At the AM05 level, Pt3Pd4 (R3) shows an electronic density of states near the Fermi level (within about 0.2 eV) of 1.975 states/eV per atom. At the MN12-SX level, dihafnium silicide (I4/mcm) shows an electronic density of states near the Fermi level (within about 0.2 eV) of 0.282 states/eV per atom. At the DFT (r2SCAN) level, Ca3Zn8(010) (Immm) (outermost layer Ca3Zn8, subsurface Ca3Zn8) shows a surface energy γ of 1.00 J/m2. According to DFT (r2SCAN), RhCo2Al3(110) (P4/mmm) (film thickness 4.1 Å) (remark: doubtful) has a surface energy γ of 2.23 J/m2. According to DFT (r2SCAN), Ba2HfZrO6 (Fm-3m) has a bulk modulus B0 of 167 GPa. According to r2SCAN+rVV10, Ag2ZrBr6 (R-3) has an electron eff. mass (ab plane) of 1.2 m_e. According to PET-OMat-S (machine-learned potential), Cs2NaRhCl6 (Fm-3m) (remark: without LO-TO splitting) has a highest phonon wavenumber at q = 0 (without LO–TO splitting) of 292 cm-1. At the DFT (LDA) level, β-Ti3Au shows a magnetization M of 0.00 μ_B/atom. According to Boltzmann equation in the hybrid HSE06, Li2SnSe3 (C2/m) (temperature: 300) has an average fractional linewidth Γ/ω at T = 300 K from the HSE06 phonon BTE of 19.72 %. According to DFT (r2SCAN), Ir3GeB (P2_1/m) has a nearest-neighbour bond length d(Ir–B) of 2.16 Å and a nearest-neighbour bond length d(Ir–Ge) of 2.51 Å. At the DFT (r2SCAN) level, a film of a-In0.5Y0.5O0.91N0.39 on 4H-SiC (remark: a learned potential made the glass) shows a dielectric film density of 5.66 g/cm3 and a gate dielectric optical permittivity ε_opt of 4.91. At the vdW-DF3-opt2 level, SrMn2As2 (P-3m1) shows a computed energy gap of 0.00 eV. According to DFT (r2SCAN), NbIr (P4/mmm) has a CIE 1976 lightness of 80, a CIELAB a* of -2, a colour coordinate b* of -4 and a C*ab of 5. According to DFT (r2SCAN), Sr5NiPt2Zn2 (Cmcm) has a computed energy gap of 0.00 eV. At the DFT (r2SCAN) level, Mg3Ag4In (P4/mmm) shows an electronic DOS at the Fermi energy of 0.23 per eV per atom. At the PBEsol with the coupling to phonons level, Ti4N3 (Cmmm) shows an electronic specific heat coefficient γ of 12.52 mJ/(mol K²). At the derived from displacements and Berry phases for the dielectric response (r2SCAN+U) level, orthorhombic lanthanum vanadite shows a mean infrared-active phonon frequency of 196 cm-1. At the hybrid DFT (HSE06) level, a (110)-oriented film of NiCu4 (≈8-Å-thick layer, film plane {210} in the underlying cubic frame, outermost Cu exchanged for Ir) (remark: doubtful) shows a workfunction of 4.71 eV. At the DFT (r2SCAN) level, Pd4Te(010) (Fdd2) (film thickness 9.9 Å) (remark: doubtful: it includes the strain energy of another functional's geometry) shows a surface energy γ of 1.14 J/m2. According to DFT (r2SCAN), SrMg2P2O8 (P-3) has a unit-cell parameter a of 5.231 Å, a c-axis length of 7.830 Å, a density of 2.919 g/cm3 and a nearest-neighbor distance averaged over all atoms of 1.664 Å. According to DFT (r2SCAN), NaCa4F10 (C2/m) has an E_VBM − E_VBM(opposite spin) of 0.06 eV and an onset of opposite-spin states above the bottom of the conduction band of 6.63 eV. At the DFT (LDA) level, strontium selenate (I4_1/a) shows a computed direct band gap of 3.829 eV. According to hybrid DFT (HSE06), a neutral boron monovacancy in Mg2Pt6B (Fm-3m) (cell size N_atoms = 36) has an electronic density of states near the Fermi level (within about 0.4 eV) of 0.507 states/eV per atom. At the r2SCAN+U level, BiV5O10 (P1) shows a cell volume per atom of 11.4 Å3/atom. At the r2SCAN+rVV10 level, Sc6Bi3Sb2Te (C2/m) shows a bulk resistivity times mean free path along the axis where the product is largest of 36.9 ×10⁻¹⁶ Ω m². At the DFT (r2SCAN) level, CaZrSb2 (R3m) (remark: without LO-TO splitting) shows a highest phonon wavenumber at q = 0 (without LO–TO splitting) of 200 cm-1. According to DFT (r2SCAN), Zr2AgCu (P4mm) has an ab-plane electron-phonon resistivity at 300 K of 17.41 μΩ cm, a phonon-limited resistivity along the c axis at 300 K of 20.62 μΩ cm, a dimensionless electron–phonon coupling λel-ph of 0.337 and a conduction-electron mean free path at 300 K of 7.108 nm. At the DFT (r2SCAN) level, LaHf2NbC2N2 (R-3m) shows a cell volume per atom of 13.0 Å3/atom. According to DFT (r2SCAN), HfTi2PdNi3P4 (Pm) (+2% biaxial strain in the (001) plane) has a cell volume per atom of 14.5 Å3/atom. At the DFT (r2SCAN) level, Dy3GaS6 (Cmc2_1) (calculated at 300 K) shows a lattice contribution to the thermal conductivity along a within one grain of size 100 nm of 2.0 W/mK, a lattice thermal conductivity along the b axis within a single 100 nm grain of 1.6 W/mK and a κL along c in a single 100 nm grain of 2.2 W/mK. According to hybrid DFT (HSE06), potassium hexafluorogallate (R-3) has a computed minimum direct band gap of 8.55 eV and a computed fundamental gap including spin–orbit effects of 8.45 eV. According to r2SCAN+rVV10, thallium nitrite(10-10) (P3_121) (film thickness 15.9 Å) (remark: doubtful: the cells may differ in a second way, such as a distortion that only some of them made, so their differences needn't come from the stated change) has a CBM depth below vacuum of 3.31 eV.